1. In2Te5(I) [Cc], free carriers (electrons): r²SCAN + spin-orbit coupling (remark: The undoped crystal's own electrons and holes change the coefficient by 10 μV/K or more up to 10¹⁸ per cm³ at 900 K, and the second set's often at heavier doping and lower temperature too. Those values hang on the gap, and on giving electrons and holes the same relaxation time. r2SCAN usually makes a gap too narrow. HSE06 gives these bands a gap of 1.22 eV) largest ratio of power factor to scattering time at room temperature 5.2 ×10¹⁰ W/(m K² s), largest ratio of power factor to scattering time at 600 K 13 ×10¹⁰ W/(m K² s), largest ratio of power factor to scattering time at 900 K 20 ×10¹⁰ W/(m K² s)